Crystal & Space group & System & Functional & Remark & top zone-centre optical mode [cm⁻¹] \\
\hline
Al$_{6}$Si$_{5}$ & R-3c & -2.4% biaxial strain in the (0001) plane, other dimensions held & GGA-PBEsol & without LO-TO splitting & 467 \\